[rVV10] ZrMoS2Te2 (space group Cm, No. 8), freestanding sheet, 1 ML: energy of cleavage = 0.48 J/m^2
[vdW-DF2] TiNiSnS3 (space group P21/m), sheet, 2 layers: energy of cleavage = 0.47 J/m^2
[r²SCAN+rVV10] Sn2PtSe6 (space group C2/m, No. 12), freestanding sheet, 2L: energy of cleavage = 0.32 J/m^2
[r²SCAN+D3(BJ)] GaSF (space group Pnnm, No. 58), freestanding sheet, 4L: energy of cleavage = 0.42 J/m^2
[rVV10] Ga8Te3Se5 (space group Cm, No. 8), freestanding sheet, 2L: energy of cleavage = 0.36 J/m^2
[PET-MAD-S 1.6+D3(BJ) (machine-learned potential)] ScBi2SbSe6 (space group Cm, No. 8), freestanding sheet, 1 ML: energy of cleavage = 0.34 J/m^2
[r²SCAN+D3(BJ)-ATM] Sn4GeSe10 (space group C2/m, No. 12), freestanding sheet, 1 ML: energy of cleavage = 0.24 J/m^2
[r²SCAN+rVV10] CdSnSCl2 (space group Cmcm), sheet, 2 layers: energy of cleavage = 0.42 J/m^2
[r²SCAN+D3(BJ)] BaBi2F12 (space group P-1, No. 2), freestanding sheet, 2L: energy of cleavage = 0.28 J/m^2
[r²SCAN+rVV10] Sn4PtS3Se7 (space group Cm, No. 8), freestanding sheet, 1 ML: energy of cleavage = 0.29 J/m^2
[r²SCAN+D3(BJ)] Sb6STe8 (space group Cm, No. 8), freestanding sheet, 2L: energy of cleavage = 0.33 J/m^2
[rVV10] TaW2S4Se2 (space group Cm, No. 8), freestanding sheet, 1 ML: energy of cleavage = 0.48 J/m^2
[r²SCAN+D3(BJ)] ZrSnS3Se (space group Pmn21, No. 31), freestanding sheet, 5L: energy of cleavage = 0.32 J/m^2
[r²SCAN+D3(BJ)] CuBi (space group Pmma, No. 51), freestanding sheet, 2L: energy of cleavage = 0.56 J/m^2
[r²SCAN+rVV10] PdGeS3 (space group Cmc21, No. 36), freestanding sheet, 2L: energy of cleavage = 0.27 J/m^2
[r²SCAN+D3(BJ)] Hf4ZrS4Se6 (space group Cm, No. 8), freestanding sheet, 2L: energy of cleavage = 0.37 J/m^2
[r²SCAN+D3(BJ)] HfSn4S9Se (space group Cm, No. 8), freestanding sheet, 2L: energy of cleavage = 0.31 J/m^2
[r²SCAN+D3(BJ)] Ga2SeS (space group R3m, No. 160), freestanding sheet, 2L: energy of cleavage = 0.27 J/m^2
[rVV10] VSnPt2Se8 (space group C2/m, No. 12), freestanding sheet, 2L: energy of cleavage = 0.50 J/m^2
[rVV10] SbSeCl (space group P63mc), sheet, 2 layers: energy of cleavage = 0.38 J/m^2
[r²SCAN+D3(BJ)] Hf4S7Se (space group Cm, No. 8), freestanding sheet, 1 ML: energy of cleavage = 0.33 J/m^2
[r²SCAN+rVV10] MnGeS4 (space group C2/m, No. 12), freestanding sheet, 2L: energy of cleavage = 0.32 J/m^2
[BEEF-vdW] VOF2 (space group Imm2, No. 44), freestanding sheet, 2L: energy of cleavage = 0.23 J/m^2
[rVV10] Nb5Se2 (space group I4/mmm, No. 139), freestanding sheet, 1 ML: energy of cleavage = 0.58 J/m^2
[r²SCAN+D3(BJ)] ZnTe (space group R-3m, No. 166), freestanding sheet, 1 ML: energy of cleavage = 0.29 J/m^2
[DFT (LDA)] InGaS2Se (space group Cmc21, No. 36), freestanding sheet, 1 ML: energy of cleavage = 0.18 J/m^2
[LDA+U] CoTeI (space group C2/m, No. 12), freestanding sheet, 1 ML: energy of cleavage = 0.15 J/m^2
[HSE06+D3] Hf4SSe6Te (space group Cm, No. 8), freestanding sheet, 1 ML: energy of cleavage = 0.23 J/m^2
[rVV10] AuBi2F12 (space group P-1, No. 2), freestanding sheet, 2L (remark: doubtful: the cells may differ in a second way, such as a distortion that only some of them made, so their differences needn't come from the stated change): energy of cleavage = 0.21 J/m^2
[r²SCAN+D3(BJ)] ZrSnSSe3 (space group Pm, No. 6), freestanding sheet, 1 ML (remark: doubtful: differences from other cells or methods may come from unequal k-meshes, smearings or other settings): energy of cleavage = 0.31 J/m^2
[r²SCAN+rVV10] CrGaSe3 (space group Cmc21, No. 36), freestanding sheet, 2L: energy of cleavage = 0.31 J/m^2
[rVV10] NiV2Se6 (space group C2/m, No. 12), freestanding sheet, 1 ML: energy of cleavage = 0.47 J/m^2